Simulation summary

At the r2SCAN+rVV10 level, Ag2CdSiSe3S in Cm, #8 shows a vibrational entropy (50 K) of 71.2 J/(mol K), a vibrational entropy (100 K) of 144.8 J/(mol K), a vibrational entropy (200 K) of 251.2 J/(mol K), a vibrational entropy (298 K) of 322.4 J/(mol K), a vibrational entropy (600 K) of 456.8 J/(mol K) and a vibrational entropy (1000 K) of 556.8 J/(mol K).
At the DFT (r2SCAN) level, ZnF3 in R-3c, #167 shows an energy above hull of 101 meV/atom, a cohesive energy of 2.88 eV/atom, a states at Fermi level of 0.27 per eV per atom, an unenhanced Sommerfeld coefficient of 2.56 mJ/(mol K²) and a density of 4.27 g/cm³.
At the DFT (r2SCAN) level, CaRh2GeSi in I4mm, #107 shows an energy above hull of 0.0 meV/atom, a cohesive energy of 5.26 eV/atom, a states at Fermi level of 0.27 per eV per atom, an unenhanced Sommerfeld coefficient of 3.25 mJ/(mol K²) and a density of 6.69 g/cm³.
According to PET-OMAD-S (machine-learned potential), Ti3GaC in Pm-3m, #221 has a mean linear thermal expansion coefficient at 300 K of 6.200 10⁻⁶/K, a mean Grüneisen parameter at 300 K of 1.115, a heat capacity at constant pressure at 300 K of 103.80 J/(mol K) and an entropy at 298.15 K of 120.20 J/(mol K).
At the PBEsol, harmonic level, Y2Ru3Ge5 in Ibam (element: Y) shows a ratio of the lowest phonon gap's upper edge to its lower (1 if there is no gap) by PBEsol of 1.03, a zero-point energy by PBEsol of 31.9 meV per atom, a vibrational entropy at 298 K by PBEsol of 325 J/(mol K), a mean frequency of Y's vibrations by PBEsol of 134 cm⁻¹, a mean force constant of Y by PBEsol of 102 N/m and a root-mean-square displacement of Y along one axis at 0 K by PBEsol of 0.0394 Å.
At the DFT (r2SCAN) level, CaLa3Pd8 in R3m, #160 shows an energy above hull of 25 meV/atom, a cohesive energy of 4.69 eV/atom, a states at Fermi level of 0.45 per eV per atom, an unenhanced Sommerfeld coefficient of 12.6 mJ/(mol K²) and a density of 9.19 g/cm³.
According to r2SCAN+rVV10, a-(SiO2)0.788(Y2O3)0.164(Al2O3)0.048 (remark: a learned potential made the glass) has a vibrational entropy at 300 K of 1.92 k_B per atom and a zero-point energy of 92.6 meV/atom.
According to DFT (r2SCAN), Sc3PtZn in Cmcm, #63 has an energy above hull of 88 meV/atom, a cohesive energy of 4.55 eV/atom, a states at Fermi level of 0.64 per eV per atom, an unenhanced Sommerfeld coefficient of 7.60 mJ/(mol K²), a density of 6.80 g/cm³ and a formation energy with spin-orbit coupling of -0.699 eV/atom.
According to DFT (r2SCAN), Ti2Nb5Rh in Pbam, #55 has an energy above hull of 67 meV/atom, a cohesive energy of 6.05 eV/atom, a states at Fermi level of 1.19 per eV per atom, an unenhanced Sommerfeld coefficient of 22.40 mJ/(mol K²) and a density of 8.08 g/cm³.
At the DFT-PBEsol level, MgGeN2 in P3m1, #156 shows an entropy at 298.15 K of 62.00 J/(mol K).
At the DFT (r2SCAN) level, Ni9RuGa2 in P4/mmm shows an energy above hull of 31 meV/atom, a cohesive energy of 4.64 eV/atom, a states at Fermi level of 0.69 per eV per atom, an unenhanced Sommerfeld coefficient of 19.6 mJ/(mol K²) and a density of 9.46 g/cm³.
At the DFT (r2SCAN) level, Ru3Al2Sn in P4/mmm, #123 shows an energy above hull of 29 meV/atom, a cohesive energy of 5.38 eV/atom, a states at Fermi level of 0.70 per eV per atom, an unenhanced Sommerfeld coefficient of 9.90 mJ/(mol K²), a density of 9.22 g/cm³ and a formation energy with spin-orbit coupling of -0.485 eV/atom.